1. Zr10CoBi6 (P-31m): r²SCAN E_hull 18 meV/atom, atomisation energy per atom 4.86 eV atom⁻¹, total DOS at the Fermi energy 0.79 per eV per atom, unrenormalized Sommerfeld coefficient γ_0 31.8 mJ/(mol K²), calculated density 9.48 g cm⁻³, formation energy with SOC -0.393 eV atom⁻¹
2. CaNiPt₃O₈ (calcium nickel platinum oxide) (R-3m, rhombohedral): r2SCAN+U S_vib(50 K) 17 J/(mol K), S_vib(100 K) 57 J/(mol K), S_vib(200 K) 147 J/(mol K), S_vib(298 K) 231 J/(mol K), S_vib(600 K) 422 J/(mol K), S_vib(1000 K) 578 J/(mol K)
3. Hf₂CN (R-3m, rhombohedral): PBEsol, harmonic ratio of upper to lower edge frequency of the lowest phonon band gap (PBEsol, 1 if no gap) 1.99, ZPE (PBEsol) 64.4 meV/atom, PBEsol vibrational entropy S_vib at 298 K 83.6 J/(mol K)
4. Mg7Ga2Al2 (C2/m): r²SCAN E_hull 72 meV/atom, atomisation energy per atom 2.28 eV atom⁻¹, total DOS at the Fermi energy 0.36 per eV per atom, unrenormalized Sommerfeld coefficient γ_0 9.2 mJ/(mol K²), calculated density 2.71 g cm⁻³
5. Cr₈Co intermetallic (I4/mmm, tetragonal): PBEsol+DMFT coefficient of the T-linear term in the electronic heat capacity 49.968 mJ/(mol K²)
6. Y₆Co₂Sb (yttrium cobalt antimonide) (Immm, orthorhombic): r²SCAN E_hull 56 meV/atom, atomisation energy per atom 4.41 eV atom⁻¹, total DOS at the Fermi energy 0.55 per eV per atom, unrenormalized Sommerfeld coefficient γ_0 11.70 mJ/(mol K²), calculated density 5.54 g cm⁻³, formation energy with SOC -0.331 eV atom⁻¹
7. MgSnSe₂ (magnesium tin selenide) (R-3m, rhombohedral): PBEsol frequency of the lowest Γ-point optical mode (negative values denote imaginary frequencies) 69.22 1/cm, mean coefficient of linear thermal expansion at T = 300 K 18.60 ×10⁻⁶ K⁻¹, α_⊥c(300 K) 16.84 ×10⁻⁶ K⁻¹, linear expansion coefficient α_∥c at 300 K 22.13 ×10⁻⁶ K⁻¹, Grüneisen γ(300 K) 1.983, isobaric heat capacity C_p at T = 300 K 99.72 J/(mol K)
8. Co9ZnGa2 (P4/mmm): PBEsol+DMFT coefficient of the T-linear term in the electronic heat capacity 159.6 mJ/(mol K²)
9. Ca₈Ir₂Pt intermetallic (Cm, monoclinic): r²SCAN E_hull 77 meV/atom, atomisation energy per atom 3.72 eV atom⁻¹, total DOS at the Fermi energy 0.61 per eV per atom, unrenormalized Sommerfeld coefficient γ_0 15.8 mJ/(mol K²), calculated density 4.72 g cm⁻³, formation energy with SOC -0.359 eV atom⁻¹
10. PdNi₂Cd intermetallic (P4/mmm, tetragonal): PBEsol+DMFT coefficient of the T-linear term in the electronic heat capacity 51.32 mJ/(mol K²)
11. MgCdTe2 (I-42d): r²SCAN frequency of the lowest Γ-point optical mode (negative values denote imaginary frequencies) 42.97 1/cm, mean coefficient of linear thermal expansion at T = 300 K 5.171 ×10⁻⁶ K⁻¹, Grüneisen γ(300 K) 0.525, isobaric heat capacity C_p at T = 300 K 95.88 J/(mol K), S at 298.15 K 171.28 J/(mol K)
12. Co₄Cu₃ intermetallic (I4/mmm, tetragonal): PBEsol+DMFT coefficient of the T-linear term in the electronic heat capacity 98.91 mJ/(mol K²)
13. orthorhombic lead(II) chloride (PbCl2), at 2 GPa: PET-OMAD-S (machine-learned potential) frequency of the lowest Γ-point optical mode (negative values denote imaginary frequencies) 25.00 1/cm, mean coefficient of linear thermal expansion at T = 300 K 21.24 ×10⁻⁶ K⁻¹, Grüneisen γ(300 K) 1.539, isobaric heat capacity C_p at T = 300 K 74.46 J/(mol K), S at 298.15 K 129.75 J/(mol K) [measured: PbCl2 (C23, Pnma) at ambient pressure: heat capacity = 77.1 J/(mol K) (298.15 K); PbCl2 (Pnma) at ambient pressure: linear thermal expansion coefficient = 31 10⁻⁶/K (293 to 393 K); PbCl2 (orthorhombic, Pnma) at ambient pressure: standard entropy = 136 J/(mol K)]
14. Cu₂Al₃ with Fe substituted for 2 of the 8 Cu atoms: r²SCAN (V_compound − V_elements)/V_elements 1.34 %, Δ_fH -0.244 eV/atom, formation energy relative to competing phases -0.025 eV/atom
15. Cu₂F₅ (copper fluoride) (C2/c, monoclinic): r²SCAN isochoric heat capacity C_V at T = 50 K 21.0 J/(mol K), isochoric heat capacity C_V at T = 100 K 66.5 J/(mol K), isochoric heat capacity C_V at T = 200 K 123.2 J/(mol K), isochoric heat capacity C_V at T = 298 K 147.0 J/(mol K), isochoric heat capacity C_V at T = 600 K 166.6 J/(mol K), isochoric heat capacity C_V at T = 1000 K 171.5 J/(mol K)
16. Ti4TaCo5 (P4/mmm): PBEsol+DMFT coefficient of the T-linear term in the electronic heat capacity 49.59 mJ/(mol K²)
17. Pd₆AgBi₂ intermetallic (C2/m, monoclinic): r²SCAN E_hull 16 meV/atom, atomisation energy per atom 3.76 eV atom⁻¹, total DOS at the Fermi energy 0.39 per eV per atom, unrenormalized Sommerfeld coefficient γ_0 8.19 mJ/(mol K²), calculated density 12.35 g cm⁻³, formation energy with SOC -0.152 eV atom⁻¹
18. melt-quenched amorphous Zr₂₀.₁Al₉.₃Si₇.₃Hf₁.₉O₃₉.₃N₂₂.₁: r2SCAN+rVV10 (remark: a learned potential made the glass) vibrational entropy (300 K) 1.95 k_B per atom, zero-point energy 81.2 meV/atom
19. Nb3C (Pmmn): r2SCAN, quasi-harmonic to first order, at constant pressure, with the electrons' part, if any heat capacity at constant pressure at 300 K (r2SCAN) 84.4 J/(mol K)
20. InGaN₂ (indium gallium nitride) (P-4m2, tetragonal): PBEsol mean coefficient of linear thermal expansion at T = 300 K 4.108 ×10⁻⁶ K⁻¹, Grüneisen γ(300 K) 0.830, isobaric heat capacity C_p at T = 300 K 75.48 J/(mol K), S at 298.15 K 78.96 J/(mol K)
21. W₃NbS₄Te₄ (Pm, monoclinic): PBEsol+DMFT coefficient of the T-linear term in the electronic heat capacity 8.70 mJ/(mol K²)
22. Mg₃Zr intermetallic (P4/mmm, tetragonal): PBEsol frequency of the lowest Γ-point optical mode (negative values denote imaginary frequencies) 137.0 1/cm, mean coefficient of linear thermal expansion at T = 300 K 14.57 ×10⁻⁶ K⁻¹, Grüneisen γ(300 K) 1.262, isobaric heat capacity C_p at T = 300 K 96.44 J/(mol K), S at 298.15 K 123.28 J/(mol K)
23. TiCo₈ intermetallic (I4/mmm, tetragonal): r²SCAN E_hull 43 meV/atom, atomisation energy per atom 4.77 eV atom⁻¹, total DOS at the Fermi energy 0.69 per eV per atom, unrenormalized Sommerfeld coefficient γ_0 14.49 mJ/(mol K²), calculated density 8.51 g cm⁻³
24. MgCrMn2B4 (Pmmm): PBEsol+DMFT coefficient of the T-linear term in the electronic heat capacity 14.456 mJ/(mol K²)
25. Nb4WGe3 (I4/mcm), (100) surface, 10.0 Å film: PBEsol+DMFT coefficient of the T-linear term in the electronic heat capacity 14.656 mJ/(mol K²)
26. La₁₂Y₃Sc intermetallic (P4/mmm, tetragonal): r²SCAN E_hull 8 meV/atom, atomisation energy per atom 3.96 eV atom⁻¹, total DOS at the Fermi energy 0.87 per eV per atom, unrenormalized Sommerfeld coefficient γ_0 32.6 mJ/(mol K²), calculated density 5.56 g cm⁻³
27. vanadium diantimonide (VSb₂) (I4/mcm, tetragonal): r²SCAN E_hull 105 meV/atom, atomisation energy per atom 3.34 eV atom⁻¹, total DOS at the Fermi energy 0.46 per eV per atom, unrenormalized Sommerfeld coefficient γ_0 3.24 mJ/(mol K²), calculated density 7.62 g cm⁻³, formation energy with SOC -0.085 eV atom⁻¹
28. C49 hafnium digermanide (HfGe2): r²SCAN S_vib(50 K) 9.3 J/(mol K), S_vib(100 K) 34.2 J/(mol K), S_vib(200 K) 75.9 J/(mol K), S_vib(298 K) 103.5 J/(mol K), S_vib(600 K) 154.5 J/(mol K), S_vib(1000 K) 192.3 J/(mol K)
29. Ba₁₃Nb₁₄O₄₂ (barium niobium oxide) (P-1, triclinic): r²SCAN E_hull 0.0 meV/atom, atomisation energy per atom 6.54 eV atom⁻¹, total DOS at the Fermi energy 0.24 per eV per atom, unrenormalized Sommerfeld coefficient γ_0 38.6 mJ/(mol K²), calculated density 6.53 g cm⁻³
30. Sc₄Fe₃Al₁₆ intermetallic (P4/mmm, tetragonal): r²SCAN E_hull 64 meV/atom, atomisation energy per atom 4.17 eV atom⁻¹, total DOS at the Fermi energy 0.36 per eV per atom, unrenormalized Sommerfeld coefficient γ_0 19.3 mJ/(mol K²), calculated density 3.41 g cm⁻³
31. NiInSn (F-43m): PBEsol+DMFT coefficient of the T-linear term in the electronic heat capacity 2.790 mJ/(mol K²)
32. V₂Ta intermetallic (P-3m1, trigonal): PBEsol+DMFT coefficient of the T-linear term in the electronic heat capacity 14.961 mJ/(mol K²)